DFT results

DFT (r2SCAN) gives MgBeSi2As4 [I-4] (at 300 K) a 50% quantile of the κL-weighted phonon frequency distribution for a 100 nm grain size of 96 cm^-1 and a 90% quantile of the κL-weighted phonon frequency distribution for a 100 nm grain size of 145 cm^-1.